First-principles data

r²SCAN+rVV10 run on NASICON-type CaO₂₄P₆Zr₄ finished: total magnetic moment = 0.00 μB per formula unit
PBEsol run on Al₄Fe₃Mn₂ (space group #164) finished: magnetic moment = 6.38 μB/formula unit
rVV10 run on TiVMn2S8 (space group P-1) (remark: another spin order may be lower) finished: magnetic moment per formula unit = 6.71 μB
r2SCAN run on Ga₂PtRu (space group #225) finished: net moment per formula unit = 0.00 μB
r²SCAN+D4 run on full-Heusler MnNi₂Sn finished: total magnetic moment = 4.41 μB per formula unit
r2SCAN run on RbSrRuO3 (space group C2/m) finished: net moment per formula unit = 0.00 μB
PBE run on Ti3Co3B (space group Fd-3m) (remark: another spin order may be lower) finished: net magnetic moment = 1.73 μB/formula unit
LDA run on AgAlMoPt (space group #216) (remark: another spin order may be lower) finished: net moment per formula unit = 0.62 μB
r2SCAN run on Ba₃GaO₅ (space group #140) finished: net moment per formula unit = 1.00 μB
r2SCAN run on CaP₄Rh₃Ru₃ (space group #187) finished: total magnetic moment per formula unit = 0.00 μB
r2SCAN run on NbPt (space group Pnma) finished: total magnetic moment = 0.00 μB per formula unit
PBEsol run on tetragonal Ge₃Nb₅ finished: magnetic moment per formula unit = 0.00 μB